DFT (PBEsol) predicts that tetragonal Pb₂BiVO₆ (space group P4/mmm) (remark: not the ground state) has a unit cell volume of 140.6 Å³ and a number of formula units Z of 1. PET-OMat-S (machine-learned potential) predicts that rock-salt lead(II) telluride (space group Fm-3m) has a unit cell volume (8 atoms) of 283.9 Å³. r2SCAN meta-GGA gives orthorhombic Hf₃ZrMo₂Si₄ (space group Amm2) a unit-cell volume of 334.5 Å³ and a number of formula units Z of 2. r2SCAN meta-GGA gives Sc2Re (space group P-3m1) a unit cell volume of 1452 Å³ and a number of formula units Z of 23. r2SCAN+SOC predicts that SrRhGa (space group P4/nmm) has a volume of the unit cell (Z = 2) of 143.5 Å³ and a volume per atom of 23.92 Å³. vdW-DF-cx gives orthorhombic CuSbSe (space group Pmn2₁) a volume of the conventional unit cell (Z = 2) of 125.7 Å³ and a volume per atom of 20.95 Å³. r2SCAN meta-GGA predicts that rhombohedral Ta₆C₃N (space group R-3) has a cell volume (hexagonal axes) of 759.0 Å³ and a number of atoms in the cell of 60. r2SCAN meta-GGA predicts that Li2Ta3N5 (space group C2/m) has a unit cell volume of 396.8 Å³ and a number of formula units Z of 4. MACE-MPA-0 (machine-learned potential) predicts that half-Heusler ScNiBi (space group F-43m) has a cell volume V (Z = 4) of 245.6 Å³. PET-OMat-S (machine-learned potential) predicts that orthorhombic CsLaSi₄ (space group Pmmm) has a volume of the unit cell (Z = 1) of 170.8 Å³. r2SCAN+SOC predicts that HfTiOS (space group P-3m1) has a volume of the conventional unit cell (8 atoms) of 106.0 Å³ and a volume per atom of 13.25 Å³. r2SCAN meta-GGA predicts that K2Ta2WO9 (space group P31m) has a volume of the conventional unit cell (42 atoms) of 558.6 Å³. r2SCAN meta-GGA predicts that trigonal LiIrTe₂ (space group P-3m1) has a volume of the unit cell of 88.08 Å³, a number of formula units Z of 1 and a volume per atom of 22.02 Å³. rVV10 predicts that orthorhombic carbon (C) (space group Fmmm) has a volume of the unit cell of 71.72 Å³ and a number of atoms in the cell of 8. r2SCAN meta-GGA gives trigonal KPtC₃Sb (space group P-3m1) a unit cell volume (12 atoms) of 217.7 Å³. r2SCAN+rVV10 predicts that cubic La₃NiCl₃ (space group Pm-3m) has a unit-cell volume of 199.5 Å³, a number of atoms in the cell of 7 and a volume per atom of 28.50 Å³.